First-principles data

| formula | space group | system | method | remark | result |
|---|---|---|---|---|---|
| amorphous Ge2Sb2Se4Te | - | - | r²SCAN+rVV10 | a learned potential made the glass; its conductivities tend to be high | κ_min (Cahill-Pohl, 300 K) 0.27 W m⁻¹ K⁻¹; high-temperature limit of the Cahill-Pohl minimum thermal conductivity 0.27 W m⁻¹ K⁻¹; longitudinal sound velocity 2.29 km s⁻¹; transverse sound velocity vt 1.23 km s⁻¹ |
| Y10Ge3Te3 | #189 | - | r2SCAN | - | total ms (with SOC) 2.97 μB per formula unit |
| CsAgTeS3 | #14 | - | r²SCAN+rVV10 | - | Vzz at the Cs nucleus -7.09 ×10²¹ V/m²; asymmetry parameter η of the Cs EFG tensor 0.57; Cs quadrupolar coupling magnitude 0.588 MHz; highest nuclear quadrupole resonance frequency of cesium 0.122 MHz; Vzz at the Ag nucleus -1.64 ×10²¹ V/m²; asymmetry parameter η of the Ag EFG tensor 0.52 |
| Mo2SiP | #14 | 2/2 superlattice | HSE06 | doubtful: the average over energy may be far from the value at the Fermi level itself, and can even change the other way | density of states N(E) averaged over approximately EF ± 0.4 eV 0.402 states/eV per atom |
| YAsS3 | #40 | - | r²SCAN+rVV10 | - | specific heat at constant volume at 298 K 0.437 kJ/(kg K) |
| PdPt5Se12 | #12 | - | r²SCAN+rVV10 | - | total DOS at the Fermi energy calculated with SOC 0.03 per eV per atom |
| YCoB2O6 | #14 | - | r²SCAN+U | - | atomic volume 8.9 Å³ per atom |
| Sn2TiTe6 | #12 | - | optPBE-vdW | - | formation energy -0.28 eV per atom |